Simulation summary

Task: estimate the r2SCAN result for the Rh-Pt compound Rh3Pt5 (P4/mmm, No. 123).
Answer: net spin magnetic moment including spin–orbit interaction 1.51 μB per formula unit

Q: What does r2SCAN give for Y12Ni6Pb (Im-3)?
A: The net spin magnetic moment including spin–orbit interaction is 1.82 μB per formula unit.

Task: estimate the r2SCAN result for the La-Ni-Pt compound LaNi4Pt (Cmmm, No. 65).
Answer: net spin magnetic moment including spin–orbit interaction 1.78 μB per formula unit

Q: What does r2SCAN give for the Ba-In-Bi compound Ba4InBi (C2/c, No. 15)?
A: The net spin magnetic moment including spin–orbit interaction is 0.79 μB per formula unit.

Task: estimate the r2SCAN result for Sr3PaO6 (strontium protactinium oxide) (R-3, No. 148).
Answer: net spin magnetic moment including spin–orbit interaction 0.85 μB per formula unit

Task: estimate the r2SCAN result for La5Zn2Sb (lanthanum zinc antimonide) (I4/mcm, No. 140).
Answer: net spin magnetic moment including spin–orbit interaction 0.65 μB per formula unit

Q: What does r2SCAN+rVV10 give for Sr6Bi2AsS (P21/c, No. 14)?
A: The net spin magnetic moment including spin–orbit interaction is 0.97 μB per formula unit.

Task: estimate the r2SCAN+rVV10 result for Rb6NbI12 (R-3).
Answer: net spin magnetic moment including spin–orbit interaction 0.70 μB per formula unit

Q: What does r2SCAN give for the Ca-Pd-Sn compound Ca4PdSn (C2/c, No. 15)?
A: The net spin magnetic moment including spin–orbit interaction is 0.32 μB per formula unit.

Q: What does r2SCAN+rVV10 give for Pb2Cu10O4(SeO3)4Cl7 (Cm, No. 8)?
A: The net spin magnetic moment including spin–orbit interaction is 2.99 μB per formula unit.

Task: estimate the r2SCAN result for the La-Au-Ga compound La4AuGa (P21/m, No. 11).
Answer: net spin magnetic moment including spin–orbit interaction 0.68 μB per formula unit

Q: What does r2SCAN+rVV10 give for Th7Te12 (thorium telluride) (P-6, No. 174)?
A: The net spin magnetic moment including spin–orbit interaction is 0.28 μB per formula unit.